| formula | symmetry | theory | result |
|---|---|---|---|
| NaIrIO₆ | P312, No. 149 | DFT (r2SCAN) | E_hull 58 meV atom⁻¹; cohesive energy per atom 3.74 eV/atom; D_calc 6.14 g/cm^3; formation energy E_f calculated with spin–orbit coupling (SOC) -0.794 eV/atom |
| CaBe2N2 | I4/mcm | DFT (PBEsol) | net magnetization 0.00 μ_B/atom |